DFT results

| Formula | Space group | Method | Result |
|---|---|---|---|
| YAgSnTe$_{3}$ | Cmcm | r2SCAN+rVV10 | field gradient Vzz (Ag) 2.59 ×10²¹ V/m²; field gradient's asymmetry (Ag) 0.26; field gradient Vzz (Y) -2.37 ×10²¹ V/m²; field gradient's asymmetry (Y) 0.87; field gradient Vzz (Sn) -4.55 ×10²¹ V/m²; field gradient's asymmetry (Sn) 0.04 |
| C$_{8}$H$_{14}$Cl$_{5}$InN$_{6}$O$_{3}$ | P$\bar{1}$ | r2SCAN+rVV10 | field gradient Vzz (In) 5.22 ×10²¹ V/m²; field gradient's asymmetry (In) 0.26; quadrupole coupling size (In) 97.4 MHz; highest NQR line (In) 16.2 MHz |
| La$_{8}$Co$_{2}$Ni | Cm | r²SCAN | field gradient Vzz (Co) -7.69 ×10²¹ V/m²; field gradient's asymmetry (Co) 0.33; quadrupole coupling size (Co) 78.1 MHz; highest NQR line (Co) 16.6 MHz; field gradient Vzz (Ni) -8.62 ×10²¹ V/m²; field gradient's asymmetry (Ni) 0.71 |
| NaMgH$_{3}$ (sodium magnesium hydride) | Pnma | r²SCAN | field gradient Vzz (Na) -0.45 ×10²¹ V/m²; field gradient's asymmetry (Na) 0.69; quadrupole coupling size (Na) 1.12 MHz; highest NQR line (Na) 0.605 MHz; field gradient Vzz (Mg) 0.107 ×10²¹ V/m²; field gradient's asymmetry (Mg) 0.50 |
| SnNb6S8 | P-3 | r²SCAN | field gradient Vzz (Sn) -44.1 ×10²¹ V/m²; field gradient's asymmetry (Sn) 0.00; field gradient Vzz (Nb) -2.01 ×10²¹ V/m²; field gradient's asymmetry (Nb) 0.84; quadrupole coupling size (Nb) 15.6 MHz; highest NQR line (Nb) 2.44 MHz |
| Rh$_{2}$Ga$_{2}$Ge | P$\bar{3}$m1 | r²SCAN | field gradient Vzz (Rh) -3.65 ×10²¹ V/m²; field gradient's asymmetry (Rh) 0.00; field gradient Vzz (Ga) -6.64 ×10²¹ V/m²; field gradient's asymmetry (Ga) 0.00; quadrupole coupling size (Ga) 27.4 MHz; highest NQR line (Ga) 13.7 MHz |
| Cs4GeS4 | P42/nmc | r2SCAN+rVV10 | field gradient Vzz (Cs) 5.98 ×10²¹ V/m²; field gradient's asymmetry (Cs) 0.86; quadrupole coupling size (Cs) 0.496 MHz; highest NQR line (Cs) 0.098 MHz; field gradient Vzz (Ge) 0.92 ×10²¹ V/m²; field gradient's asymmetry (Ge) 0.00 |
| C$_{10}$H$_{5}$F$_{5}$Fe | P2$_{1}$/m | r2SCAN+rVV10 | field gradient Vzz (Fe) 15.9 ×10²¹ V/m²; field gradient's asymmetry (Fe) 0.01 |
| V$_{5}$MoRh$_{2}$ | Amm2 | r²SCAN | field gradient Vzz (Mo) 3.68 ×10²¹ V/m²; field gradient's asymmetry (Mo) 0.53; quadrupole coupling size (Mo) 1.96 MHz; highest NQR line (Mo) 0.559 MHz |
| PrNiB4 | I4/mmm | r²SCAN | field gradient Vzz (Ni) -3.36 ×10²¹ V/m²; field gradient's asymmetry (Ni) 0.90; quadrupole coupling size (Ni) 13.2 MHz; highest NQR line (Ni) 7.43 MHz |
| Y$_{2}$Cu$_{2}$Sn | Immm | r²SCAN | field gradient Vzz (Y) -2.66 ×10²¹ V/m²; field gradient's asymmetry (Y) 0.84; field gradient Vzz (Cu) 2.33 ×10²¹ V/m²; field gradient's asymmetry (Cu) 0.79; quadrupole coupling size (Cu) 12.4 MHz; highest NQR line (Cu) 6.80 MHz |
| Ba$_{3}$Ti$_{3}$O$_{6}$(BO$_{3}$)$_{2}$ | P$\bar{6}$2m | r²SCAN | field gradient Vzz (Ba) 12.5 ×10²¹ V/m²; field gradient's asymmetry (Ba) 0.91; quadrupole coupling size (Ba) 71.4 MHz; highest NQR line (Ba) 40.4 MHz; field gradient Vzz (Ti) -4.97 ×10²¹ V/m²; field gradient's asymmetry (Ti) 0.24 |
| LaO(OH) (lanthanum hydroxide oxide) | P2$_{1}$/m | r²SCAN | field gradient Vzz (La) -2.48 ×10²¹ V/m²; field gradient's asymmetry (La) 0.25; quadrupole coupling size (La) 12.4 MHz; highest NQR line (La) 2.64 MHz; field gradient Vzz (H) 4.57 ×10²¹ V/m²; field gradient's asymmetry (H) 0.00 |
| BaCaOsO$_{6}$ | P312 | r²SCAN | field gradient Vzz (Ba) -3.21 ×10²¹ V/m²; field gradient's asymmetry (Ba) 0.00; quadrupole coupling size (Ba) 18.3 MHz; highest NQR line (Ba) 9.16 MHz; field gradient Vzz (Ca) 1.89 ×10²¹ V/m²; field gradient's asymmetry (Ca) 0.00 |
| YSc$_{4}$Rh$_{2}$ | P2$_{1}$/m | r²SCAN | field gradient Vzz (Y) -4.58 ×10²¹ V/m²; field gradient's asymmetry (Y) 0.47 |
| LiTlPbF$_{6}$ | P312 | r²SCAN | field gradient Vzz (Pb) -4.76 ×10²¹ V/m²; field gradient's asymmetry (Pb) 0.00; field gradient Vzz (F) 8.97 ×10²¹ V/m²; field gradient's asymmetry (F) 0.47 |